Computed values

Q: What does r²SCAN+rVV10 give for Pmn21 WTe2(001) on F-43m GaN(110) (remark: this method failed a lab check: work of separation)?
A: The work of separation is 0.43 J m-2.

Task: estimate the r²SCAN+rVV10 result for TiAl (101) on top of ZnF2 (110) (remark: this method failed its lab check).
Answer: work of separation 1.17 J m-2, work of adhesion Wad (at most 2γ_metal) 1.17 J m-2 and wetting angle 115 degrees

Task: estimate the r²SCAN+rVV10 result for the TmMg (110) (Pm-3m)/Cr3Si (110) (Pm-3n) interface.
Answer: work of separation 3.41 J m-2, shortest interatomic distance across the interface 2.65 Å and work function difference (TmMg minus Cr3Si) -0.37 eV

Task: estimate the r²SCAN+rVV10 result for Fm-3m MgS(100) on I-42d CuBSe2(110).
Answer: work of separation 0.33 J m-2, shortest interatomic distance across the interface 1.93 Å and interface dipole (ID) -0.92 eV

Task: estimate the r²SCAN+rVV10 result for R-3m PtCoO2(11-20) on Im-3m W(100), fit 4.
Answer: work of separation 4.31 J m-2, shortest interatomic distance across the interface 2.00 Å and work function difference (PtCoO2 minus W) 0.481 eV

Task: estimate the r²SCAN+rVV10 result for the In6WO12 (0001) (R-3)/KO (111) (Cmce) interface.
Answer: work of separation 0.475 J m-2, shortest interatomic distance across the interface 2.64 Å and interface dipole (ID) 2.11 eV

Q: What does r²SCAN+rVV10 give for the SrCN2 (01-12) (R-3m)/ScF3 (110) (Pm-3m) interface?
A: The work of separation is 1.18 J m-2, the shortest interatomic distance across the interface is 2.17 Å and the interface dipole (ID) is -3.48 eV.

Task: estimate the r²SCAN+rVV10 result for the GeO2 (10-10) (P3_121)/Ba3SiO5 (110) (I4/mcm) interface.
Answer: work of separation 2.92 J m-2, shortest interatomic distance across the interface 1.73 Å and interface dipole (ID) 1.98 eV

Q: What does r²SCAN+rVV10 give for the LaSb (100) (Fm-3m)/NbFeSb (110) (F-43m) interface (remark: this method failed a lab check: work of separation)?
A: The work of separation is 1.67 J m-2.

Q: What does r²SCAN+rVV10 give for the PtSe2 (0001) (P-3m1)/RuO2 (110) (P4_2/mnm) interface?
A: The work of separation is 0.47 J m-2, the shortest interatomic distance across the interface is 1.81 Å and the work function difference (PtSe2 minus RuO2) is -0.50 eV.

Q: What does r²SCAN+rVV10 give for the InGaO3 (10-10) (P6_3/mmc)/WSe2 (0001) (P6_3/mmc) interface, coincidence cell 2?
A: The work of separation is 0.428 J m-2, the shortest interatomic distance across the interface is 2.89 Å and the interface dipole (ID) is 0.645 eV.

Task: estimate the r²SCAN+rVV10 result for the NbRu (101) (P4/mmm)/HfS2 (0001) (P-3m1) interface (remark: this method failed a lab check: work of separation).
Answer: work of separation 1.66 J m-2

Task: estimate the r²SCAN+rVV10 result for the Pd2Si (0001) (P-62m)/Zr (0001) (P6_3/mmc) interface.
Answer: work of separation 4.16 J m-2, shortest interatomic distance across the interface 2.76 Å and work function difference (Pd2Si minus Zr) 0.14 eV

Q: What does r²SCAN+rVV10 give for F-43m CdSe(110) on F-43m BeTe(100)?
A: The work of separation is 0.491 J m-2, the shortest interatomic distance across the interface is 2.13 Å and the interface dipole (ID) is -0.350 eV.

Task: estimate the r²SCAN+rVV10 result for the CaF2 (110) (Fm-3m)/Cu3TaSe4 (110) (P-43m) interface.
Answer: work of separation 0.612 J m-2, shortest interatomic distance across the interface 1.90 Å and interface dipole (ID) -0.712 eV

Q: What does r²SCAN+rVV10 give for the Mg4Nb2O9 (0001) (P-3c1)/SnO (001) (P4/nmm) interface?
A: The work of separation is 0.38 J m-2, the shortest interatomic distance across the interface is 3.01 Å and the interface dipole (ID) is 0.40 eV.